Simulation summary

DFT (r2SCAN) predicts that epsilon-CoSi has an RMS Fermi velocity v_F,rms of 1.49 10⁵ m/s, an unscreened plasma frequency along a of 0.88 eV, a plasma frequency along the b axis of 0.88 eV and an intraband plasma frequency for c-axis polarisation of 0.88 eV.
DFT (r2SCAN) predicts that ordered TiGe0.25Si1.75 (112) [I2_12_12_1] has a surface energy of 1.76 J/m2.
DFT (r2SCAN) predicts that Zr2VB6 [P6/mmm] (remark: metallic, and in good metals electrons carry most of the heat) has a ratio of bulk to shear moduli (K/G) of 1.07, a longitudinal acoustic velocity of 9.76 km s⁻¹, a transverse acoustic velocity of 6.30 km s⁻¹, a mean sound velocity v_m of 6.92 km s⁻¹, a Debye temperature θ_D of 969 K and a minimum lattice thermal conductivity κ_min of 2.8 W m⁻¹ K⁻¹.
r²SCAN+U+rVV10 gives RbKCo2Br6 [C2/c] a magnetic moment per atom of 0.00 μ_B/atom.